Calculated properties

When MgSn2WO6 (space group R3) is calculated with HSE06 with spin-orbit coupling where it matters, at 300 K, the HSE06 hole DOS mass is 0.48 m_0.

We ran HSE06 with spin-orbit coupling where it matters, at 300 K on Li2Ti2O3 (space group R-3m) and found that its HSE06 hole DOS mass is 0.57 m_0.

When BeAlB (space group F-43m) is calculated with HSE06 with spin-orbit coupling where it matters, at 300 K, the HSE06 hole DOS mass is 1.26 m_0.

When MgZnSi2As4 (space group I-4) is calculated with HSE06 with spin-orbit coupling where it matters, at 300 K, the HSE06 hole DOS mass is 0.36 m_0.